## Ge2PtSe2Te2 (C2/m, monoclinic)
r²SCAN+SOC results
remark: The undoped crystal's own electrons and holes change the coefficient by 10 μV/K or more up to 10¹⁸ per cm³ at 300 K, up to 10¹⁹ at 600 K and up to 10²⁰ at 900 K, and the second set's often at heavier doping and lower temperature too. Those values, of which some even have their sign reversed, hang on the gap, and on giving electrons and holes the same relaxation time. r2SCAN usually makes a gap too narrow. HSE06 gives these bands a gap of 0.40 eV
intrinsic conductivity normalised by the scattering time τ along the axis of highest σ at 300 K: 0.20 ×10¹⁸ per Ω m s
intrinsic conductivity normalised by the scattering time τ along the axis of highest σ at 600 K: 1.7 ×10¹⁸ per Ω m s
intrinsic conductivity normalised by the scattering time τ along the axis of highest σ at 900 K: 5.1 ×10¹⁸ per Ω m s
σ2/τ (undoped, 300 K): 0.10 ×10¹⁸ per Ω m s
σ2/τ (undoped, 600 K): 1.0 ×10¹⁸ per Ω m s
σ2/τ (undoped, 900 K): 3.6 ×10¹⁸ per Ω m s

## In2Se4Yb (Cccm, orthorhombic)
r²SCAN+SOC results
remark: The undoped crystal's own electrons and holes change the coefficient by 10 μV/K or more up to 10²¹ per cm³ at 300 K, up to 10²¹ at 600 K and up to 10²¹ at 900 K, and the second set's often at heavier doping and lower temperature too. Those values, of which some even have their sign reversed, hang on the overlap, and on giving electrons and holes the same relaxation time. r2SCAN can close a real gap. HSE06 gives these bands a gap of 0.88 eV; The holes are so heavy that they may hop rather than move in bands, which the calculation assumes
intrinsic electrical conductivity in the a direction divided by the relaxation time at 300 K: 41 ×10¹⁸ per Ω m s
intrinsic electrical conductivity in the a direction divided by the relaxation time at 600 K: 75 ×10¹⁸ per Ω m s
intrinsic electrical conductivity in the a direction divided by the relaxation time at 900 K: 95 ×10¹⁸ per Ω m s
intrinsic b-axis conductivity per unit relaxation time (σb/τ) at T = 300 K: 3.7 ×10¹⁸ per Ω m s
intrinsic b-axis conductivity per unit relaxation time (σb/τ) at T = 600 K: 11 ×10¹⁸ per Ω m s
intrinsic b-axis conductivity per unit relaxation time (σb/τ) at T = 900 K: 17 ×10¹⁸ per Ω m s

## FeSi2 (Cmce, orthorhombic)
r²SCAN+SOC results
remark: The undoped crystal's own electrons and holes change the coefficient by 10 μV/K or more up to 10¹⁹ per cm³ at 900 K, and the second set's often at heavier doping and lower temperature too. Those values hang on the gap, and on giving electrons and holes the same relaxation time. HSE06 gives these bands a gap of 1.60 eV
undoped electrical conductivity over relaxation time at 600 K: 0.0011 ×10¹⁸ per Ω m s
undoped electrical conductivity over relaxation time at 900 K: 0.039 ×10¹⁸ per Ω m s

## Ba5P4 (Cmce, orthorhombic)
r²SCAN+SOC results
remark: The undoped crystal's own electrons and holes change the coefficient by 10 μV/K or more up to 10¹⁸ per cm³ at 900 K, and the second set's often at heavier doping and lower temperature too. Those values hang on the gap, and on giving electrons and holes the same relaxation time. r2SCAN usually makes a gap too narrow. HSE06 gives these bands a gap of 1.52 eV
intrinsic electrical conductivity in the a direction divided by the relaxation time at 600 K: 2.3e-05 ×10¹⁸ per Ω m s
intrinsic electrical conductivity in the a direction divided by the relaxation time at 900 K: 0.0014 ×10¹⁸ per Ω m s
intrinsic b-axis conductivity per unit relaxation time (σb/τ) at T = 600 K: 0.00025 ×10¹⁸ per Ω m s
intrinsic b-axis conductivity per unit relaxation time (σb/τ) at T = 900 K: 0.016 ×10¹⁸ per Ω m s
intrinsic c-axis conductivity normalised by the relaxation time τ at 600 K: 0.00036 ×10¹⁸ per Ω m s
intrinsic c-axis conductivity normalised by the relaxation time τ at 900 K: 0.021 ×10¹⁸ per Ω m s

## O4SnZn2 (Cmmm, orthorhombic)
r²SCAN+SOC results
remark: The undoped crystal's own electrons and holes change the coefficient by 10 μV/K or more up to 10¹⁸ per cm³ at 900 K, and the second set's often at heavier doping and lower temperature too. Those values hang on the gap, and on giving electrons and holes the same relaxation time. r2SCAN usually makes a gap too narrow. HSE06 gives these bands a gap of 2.49 eV
intrinsic electrical conductivity in the a direction divided by the relaxation time at 900 K: 0.0048 ×10¹⁸ per Ω m s
intrinsic b-axis conductivity per unit relaxation time (σb/τ) at T = 900 K: 0.0040 ×10¹⁸ per Ω m s
intrinsic c-axis conductivity normalised by the relaxation time τ at 900 K: 0.0037 ×10¹⁸ per Ω m s

## La3SnO6 (Cmc21)
r²SCAN+SOC results
remark: The undoped crystal's own electrons and holes change the coefficient by 10 μV/K or more up to 10²⁰ per cm³ at 300 K, up to 10²⁰ at 600 K and up to 10²¹ at 900 K, and the second set's often at heavier doping and lower temperature too. Those values, of which some even have their sign reversed, hang on the overlap, and on giving electrons and holes the same relaxation time. r2SCAN can close a real gap. HSE06 gives these bands no gap
intrinsic electrical conductivity in the a direction divided by the relaxation time at 300 K: 0.73 ×10¹⁸ per Ω m s
intrinsic electrical conductivity in the a direction divided by the relaxation time at 600 K: 0.43 ×10¹⁸ per Ω m s
intrinsic electrical conductivity in the a direction divided by the relaxation time at 900 K: 0.32 ×10¹⁸ per Ω m s
intrinsic b-axis conductivity per unit relaxation time (σb/τ) at T = 300 K: 1.5 ×10¹⁸ per Ω m s
intrinsic b-axis conductivity per unit relaxation time (σb/τ) at T = 600 K: 0.95 ×10¹⁸ per Ω m s
intrinsic b-axis conductivity per unit relaxation time (σb/τ) at T = 900 K: 0.71 ×10¹⁸ per Ω m s

## 2H delafossite CuGaO2
r²SCAN+SOC results
remark: The undoped crystal's own electrons and holes change the coefficient by 10 μV/K or more up to 10¹⁸ per cm³ at 900 K, and the second set's often at heavier doping and lower temperature too. Those values hang on the gap, and on giving electrons and holes the same relaxation time. r2SCAN usually makes a gap too narrow. HSE06 gives these bands a gap of 2.44 eV
undoped electrical conductivity over relaxation time at 900 K: 0.0072 ×10¹⁸ per Ω m s

## Pt3Sb (I4/mmm, tetragonal)
HSE06+SOC results
undoped electrical conductivity over relaxation time at 300 K: 75 ×10¹⁸ per Ω m s
undoped electrical conductivity over relaxation time at 600 K: 76 ×10¹⁸ per Ω m s
undoped electrical conductivity over relaxation time at 900 K: 78 ×10¹⁸ per Ω m s

## Ca2Sb (I4/mmm, tetragonal)
r²SCAN+SOC results
remark: The undoped crystal's own electrons and holes change the coefficient by 10 μV/K or more up to 10²⁰ per cm³ at 300 K, up to 10²¹ at 600 K and up to 10²¹ at 900 K, and the second set's often at heavier doping and lower temperature too. Those values, of which some even have their sign reversed, hang on the gap, and on giving electrons and holes the same relaxation time. r2SCAN usually makes a gap too narrow. HSE06 gives these bands a gap of 0.43 eV
undoped electrical conductivity over relaxation time at 300 K: 0.81 ×10¹⁸ per Ω m s
undoped electrical conductivity over relaxation time at 600 K: 4.1 ×10¹⁸ per Ω m s
undoped electrical conductivity over relaxation time at 900 K: 7.9 ×10¹⁸ per Ω m s

## LaZnSbO (P4/nmm)
HSE06+SOC results
intrinsic electrical conductivity in the a direction divided by the relaxation time at 300 K: 0.0016 ×10¹⁸ per Ω m s
intrinsic electrical conductivity in the a direction divided by the relaxation time at 600 K: 0.16 ×10¹⁸ per Ω m s
intrinsic electrical conductivity in the a direction divided by the relaxation time at 900 K: 0.99 ×10¹⁸ per Ω m s
intrinsic c-axis conductivity normalised by the relaxation time τ at 300 K: 0.00014 ×10¹⁸ per Ω m s
intrinsic c-axis conductivity normalised by the relaxation time τ at 600 K: 0.012 ×10¹⁸ per Ω m s
intrinsic c-axis conductivity normalised by the relaxation time τ at 900 K: 0.058 ×10¹⁸ per Ω m s

## Bi4GeSTe6 (P-3m1, trigonal)
HSE06+SOC results
undoped electrical conductivity over relaxation time at 300 K: 0.20 ×10¹⁸ per Ω m s
undoped electrical conductivity over relaxation time at 600 K: 1.1 ×10¹⁸ per Ω m s
undoped electrical conductivity over relaxation time at 900 K: 2.4 ×10¹⁸ per Ω m s

## AsSbSnZn (R3m, rhombohedral)
r²SCAN+SOC results
remark: The undoped crystal's own electrons and holes change the coefficient by 10 μV/K or more up to 10¹⁹ per cm³ at 300 K, up to 10²⁰ at 600 K and up to 10²⁰ at 900 K, and the second set's often at heavier doping and lower temperature too. Those values, of which some even have their sign reversed, hang on the overlap, and on giving electrons and holes the same relaxation time. r2SCAN can close a real gap. HSE06 gives these bands a gap of 0.24 eV
intrinsic electrical conductivity in the a direction divided by the relaxation time at 300 K: 1.5 ×10¹⁸ per Ω m s
intrinsic electrical conductivity in the a direction divided by the relaxation time at 600 K: 3.7 ×10¹⁸ per Ω m s
intrinsic electrical conductivity in the a direction divided by the relaxation time at 900 K: 7.1 ×10¹⁸ per Ω m s
intrinsic c-axis conductivity normalised by the relaxation time τ at 300 K: 0.95 ×10¹⁸ per Ω m s
intrinsic c-axis conductivity normalised by the relaxation time τ at 600 K: 3.0 ×10¹⁸ per Ω m s
intrinsic c-axis conductivity normalised by the relaxation time τ at 900 K: 6.1 ×10¹⁸ per Ω m s

## Ag2As3 (C2/m, monoclinic)
r²SCAN+SOC results
remark: The undoped crystal's own electrons and holes change the coefficient by 10 μV/K or more up to 10¹⁹ per cm³ at 600 K and up to 10²⁰ at 900 K, and the second set's often at heavier doping and lower temperature too. Those values, of which some even have their sign reversed, hang on the gap, and on giving electrons and holes the same relaxation time. r2SCAN usually makes a gap too narrow. HSE06 gives these bands a gap of 0.75 eV
intrinsic conductivity normalised by the scattering time τ along the axis of highest σ at 300 K: 0.0025 ×10¹⁸ per Ω m s
intrinsic conductivity normalised by the scattering time τ along the axis of highest σ at 600 K: 0.40 ×10¹⁸ per Ω m s
intrinsic conductivity normalised by the scattering time τ along the axis of highest σ at 900 K: 2.8 ×10¹⁸ per Ω m s
σ2/τ (undoped, 300 K): 0.0017 ×10¹⁸ per Ω m s
σ2/τ (undoped, 600 K): 0.26 ×10¹⁸ per Ω m s
σ2/τ (undoped, 900 K): 1.6 ×10¹⁸ per Ω m s

## half-Heusler HfPdSn
HSE06+SOC results
undoped electrical conductivity over relaxation time at 300 K: 8.8e-05 ×10¹⁸ per Ω m s
undoped electrical conductivity over relaxation time at 600 K: 0.057 ×10¹⁸ per Ω m s
undoped electrical conductivity over relaxation time at 900 K: 0.62 ×10¹⁸ per Ω m s